DFT results

Task: estimate the r2SCAN+rVV10 shifted to the HSE06 gap result for BiPoCl (P3m1).
Answer: theoretical absorption edge offset above E_g 0.32 eV, absorption threshold for vertical transitions at α = 10 μm⁻¹ 2.23 eV, linear absorption coefficient (direct transitions, 589 nm) 6.9 per μm and ideal solar cell efficiency for a 0.5 μm thick absorber with direct absorption only 25.9 %

Task: estimate the r2SCAN shifted to the HSE06 gap result for orthorhombic CdSbS2Cl (#62).
Answer: theoretical absorption edge offset above E_g 0.52 eV, absorption threshold for vertical transitions at α = 10 μm⁻¹ 3.08 eV, linear absorption coefficient (direct transitions, 589 nm) 0.00 per μm and ideal solar cell efficiency for a 0.5 μm thick absorber with direct absorption only 6.9 %